Computed values

Within r2SCAN, the Y-Rh-Pt compound Y3Rh7Pt2 in R-3m is found to have a distance to the convex hull of 18 meV per atom, a cohesive energy (E_coh) of 5.85 eV/atom, a DOS at the Fermi level of 0.66 per eV per atom, a bare linear specific-heat coefficient γ_b of 18.7 mJ/(mol K²), a mass density of 10.99 g/cc and a formation enthalpy with spin-orbit coupling of -0.695 eV/atom.

Within r2SCAN, C2GeSnV4 in P-6m2 is found to have a distance to the convex hull of 57 meV per atom, a cohesive energy (E_coh) of 5.59 eV/atom, a DOS at the Fermi level of 0.59 per eV per atom, a bare linear specific-heat coefficient γ_b of 11.20 mJ/(mol K²), a mass density of 6.91 g/cc and a formation enthalpy with spin-orbit coupling of -0.453 eV/atom.

Within r2SCAN, the Sc-Ni-Pt compound Sc8Ni2Pt in C2/m is found to have a distance to the convex hull of 2 meV per atom, a cohesive energy (E_coh) of 4.76 eV/atom, a DOS at the Fermi level of 0.67 per eV per atom, a bare linear specific-heat coefficient γ_b of 17.4 mJ/(mol K²), a mass density of 5.10 g/cc and a formation enthalpy with spin-orbit coupling of -0.470 eV/atom.

Within r2SCAN+U, O2SbV in C2/m is found to have a distance to the convex hull of 183 meV per atom, a DOS at the Fermi level of 0.28 per eV per atom, a bare linear specific-heat coefficient γ_b of 2.68 mJ/(mol K²), a mass density of 6.14 g/cc and a formation enthalpy with spin-orbit coupling of -1.701 eV/atom.

Within r2SCAN, nickel platinum silicide (Ni2Pt5Si) in Pbam is found to have a distance to the convex hull of 59 meV per atom, a cohesive energy (E_coh) of 5.61 eV/atom, a DOS at the Fermi level of 0.45 per eV per atom, a bare linear specific-heat coefficient γ_b of 8.48 mJ/(mol K²), a mass density of 16.77 g/cc and a formation enthalpy with spin-orbit coupling of -0.293 eV/atom.

Within r2SCAN, zirconium palladium arsenide (ZrPd4As2) in P42/mnm is found to have a distance to the convex hull of 112 meV per atom, a cohesive energy (E_coh) of 4.53 eV/atom, a DOS at the Fermi level of 0.76 per eV per atom, a bare linear specific-heat coefficient γ_b of 12.53 mJ/(mol K²) and a mass density of 9.57 g/cc.

Within r2SCAN, Ti2Fe2RhIrGa2 in P-4m2 is found to have a distance to the convex hull of 50 meV per atom, a cohesive energy (E_coh) of 5.22 eV/atom, a DOS at the Fermi level of 0.03 per eV per atom, a bare linear specific-heat coefficient γ_b of 0.48 mJ/(mol K²), a mass density of 10.14 g/cc and a formation enthalpy with spin-orbit coupling of -0.594 eV/atom.

CPTiV in P-6m2 was studied in r2SCAN, where its distance to the convex hull equals 0.0 meV per atom, its cohesive energy (E_coh) equals 6.06 eV/atom, its DOS at the Fermi level equals 0.33 per eV per atom, its bare linear specific-heat coefficient γ_b equals 3.08 mJ/(mol K²) and its mass density equals 5.01 g/cc.

Within r2SCAN, Y2MgAu3Al4 in P-4m2 is found to have a distance to the convex hull of 46 meV per atom, a cohesive energy (E_coh) of 4.15 eV/atom, a DOS at the Fermi level of 0.42 per eV per atom, a bare linear specific-heat coefficient γ_b of 9.9 mJ/(mol K²), a mass density of 7.56 g/cc and a formation enthalpy with spin-orbit coupling of -0.719 eV/atom.

the Fe-Ni-Cu compound Fe4Ni7Cu in P-1 was studied in r2SCAN, where its distance to the convex hull equals 78 meV per atom, its cohesive energy (E_coh) equals 4.62 eV/atom, its DOS at the Fermi level equals 0.71 per eV per atom, its bare linear specific-heat coefficient γ_b equals 20.2 mJ/(mol K²) and its mass density equals 8.72 g/cc.

the Ta-Co compound TaCo in R-3m was studied in r2SCAN, where its distance to the convex hull equals 68 meV per atom, its cohesive energy (E_coh) equals 6.48 eV/atom, its DOS at the Fermi level equals 0.85 per eV per atom, its bare linear specific-heat coefficient γ_b equals 4.00 mJ/(mol K²), its mass density equals 14.28 g/cc and its formation enthalpy with spin-orbit coupling equals -0.145 eV/atom.

Within r2SCAN, the Sc-Ru-Ga compound Sc4Ru5Ga in P4/mmm is found to have a distance to the convex hull of 31 meV per atom, a cohesive energy (E_coh) of 5.56 eV/atom, a DOS at the Fermi level of 0.83 per eV per atom, a bare linear specific-heat coefficient γ_b of 19.6 mJ/(mol K²) and a mass density of 7.97 g/cc.